Calculated properties

We ran r2SCAN meta-GGA on Cu2RuSc2 [I4/mmm] and found that its unit cell volume is 155.1 Å³, its number of formula units Z is 2 and its volume per atom is 15.51 Å³.
We ran r2SCAN+rVV10 on ScCsI3 [P63/mmc] and found that its unit cell volume (Z = 2) is 398.5 Å³.
When SnInAg [Ima2] is calculated with r2SCAN-L, the unit cell volume (12 atoms) is 282.8 Å³.
We ran DFT (PBEsol) on La5C [R-3m] and found that its unit cell volume (hexagonal axes, Z = 3) is 547.0 Å³ and its volume per atom is 30.39 Å³.
We ran MACE-MPA-0 (machine-learned potential) on Ag3CuPd6Sr2 [P-6m2] and found that its unit cell volume is 237.2 Å³ and its number of formula units Z is 1.
When ZrMnAg2S4 [Pm] is calculated with r2SCAN+rVV10, the unit cell volume (Z = 1) is 163.5 Å³.
When Zn3SrBa3F14 [P31m] is calculated with r2SCAN meta-GGA, the unit cell volume (21 atoms) is 311.9 Å³ and the volume per atom is 14.85 Å³.
When Ti2LiN3 [Immm] is calculated with r2SCAN meta-GGA, the unit cell volume is 111.5 Å³ and the number of atoms in the cell is 12.
We ran HISS on TaTiW2 [Fm-3m] and found that its unit cell volume (Z = 4) is 260.0 Å³.
When Sc2CS [P63/mmc] is calculated with DFT (PBEsol), the unit cell volume (8 atoms) is 119.0 Å³ and the volume per atom is 14.87 Å³.
When CsAlO2 [Fd-3m] is calculated with DFT-LDA, the unit cell volume (Z = 8) is 517.9 Å³.
When Cd3S2Te [P-3m1] is calculated with DFT (PBEsol), the unit cell volume (Z = 2) is 262.4 Å³.